DFT results

| formula | space group | functional | plasma frequency [eV] | rms Fermi velocity [×10⁵ m/s] | resistivity times mean free path [×10⁻¹⁶ Ω m²] | lowest plasma frequency [eV] | highest plasma frequency [eV] | resistivity times mean free path along best axis [×10⁻¹⁶ Ω m²] |
|---|---|---|---|---|---|---|---|---|
| HfCoC | P-62m | r2SCAN | 1.98 | 2.95 | 39.4 | 1.79 | 2.31 | 31.2 |
| Ge3HoNi5 | Pnma | r2SCAN | 2.69 | 2.98 | 21.5 | 1.92 | 3.63 | 12.3 |
| SSe3Ta2 | P-6m2 | r2SCAN+rVV10 | 2.01 | 2.80 | 37.0 | 1.08 | 2.34 | 27.8 |
| CuGa2Ir2MnTi2 | P-4m2 | r2SCAN | 1.43 | 1.98 | 50.4 | 1.30 | 1.49 | 46.2 |